According to DFT (PBEsol), Mo2CSi in P-6m2 has a unit cell volume of 49.12 Å³ and a number of formula units Z of 1.
According to PET-MAD-S 1.6 (machine-learned potential), ordered Pt5Se0.5S3.5 in P1 has a unit cell volume (18 atoms) of 308.3 Å³ and a volume per atom of 17.13 Å³.
At the GAM level, Pb2BiInS5 in Cmc21 (remark: doubtful: it relaxed to a cell whose proportions differ from the given one's by over 8%) shows a unit cell volume of 1051 Å³ and a number of atoms in the cell of 36.
According to PW91, PtHgAs2 in R3m has a unit cell volume (hexagonal axes) of 306.7 Å³, a number of atoms in the cell of 12 and a volume per atom of 25.56 Å³.
At the r²SCAN+rVV10 level, HgNa2Se2 in I4/mmm shows a unit cell volume (Z = 2) of 287.2 Å³.
At the MACE-MPA-0 (machine-learned potential) level, lanthanum niobate in Cmmm shows a unit cell volume (Z = 2) of 181.9 Å³.
According to MACE-MPA-0 (machine-learned potential), NbWHfC3 in P3m1 has a unit cell volume (6 atoms) of 68.02 Å³.
According to DFT (r2SCAN), CdLiRb2F6 in Fm-3m has a unit cell volume of 591.7 Å³, a number of formula units Z of 4 and a volume per atom of 14.79 Å³.
According to AM05, PtTa2 in I4/mmm has a unit cell volume (Z = 2) of 99.09 Å³.
According to hybrid DFT (HSE06), ordered Ba0.5Sr0.25Ca0.25 in Imm2 has a unit cell volume (8 atoms) of 460.4 Å³ and a volume per atom of 57.55 Å³.
According to DFT (PBEsol), MoNi2Al in P4/mmm has a unit cell volume (4 atoms) of 48.69 Å³.
At the HSE06+D3 level, C2H4N2O2 in P21/c shows a unit cell volume (20 atoms) of 176.7 Å³.
According to DFT (r2SCAN), Sr2Mg2HfScAu4 in C222 has a unit cell volume (Z = 2) of 485.8 Å³.
At the DFT (r2SCAN) level, niobium monoboride in I41/amd shows a unit cell volume (16 atoms) of 182.7 Å³.
At the DFT (r2SCAN) level, W2V5Nb2 in P-1 shows a unit cell volume (9 atoms) of 135.3 Å³.
At the DFT (r2SCAN) level, Mg2RhB2 in Cmmm shows a unit cell volume of 117.9 Å³ and a number of atoms in the cell of 10.